Calculated properties

Task: estimate the r2SCAN result for RuWHfC in P-6m2.
Answer: formation energy per atom -0.3 eV/atom

Q: What does r2SCAN+U give for ZrCrO4 in P2/c (at a temperature of 600 K)?
A: The lattice thermal conductivity along the a axis within a single 100 nm grain is 4.4 W/m-K, the lattice thermal conductivity along the b axis within a single 100 nm grain is 3.2 W/m-K and the κL along c in a single 100 nm grain is 4.5 W/m-K.

Q: What does r2SCAN give for a Ca4As2Se(100) slab in I-42d (remark: may be polar)?
A: The surface formation energy is 1.0 J/m2.

Task: estimate the r2SCAN result for InPd4Sc3 in R-3m.
Answer: hyperbolic spectral bandwidth Δ(ħω) 0.00 eV and absorptive part ε2 of the interband dielectric function averaged from 800 to 2500 nm 36